Calculated properties

## Cu2Li3Cl5 in C2/m
DFT-PBEsol results
unit cell volume (20 atoms): 382.1 Å³

## Ba12Ag6Au in R-3
DFT-r2SCAN results
volume of the unit cell (hexagonal axes): 2674 Å³
number of atoms in the cell: 57

## AgAlTe2 in P42/m
DFT-PBEsol results
volume of the unit cell: 265.9 Å³
number of formula units Z: 2

## HfLa2O5 in Cmcm
DFT-r2SCAN results
unit cell volume: 561.9 Å³
number of atoms in the cell: 32
volume per atom: 17.56 Å³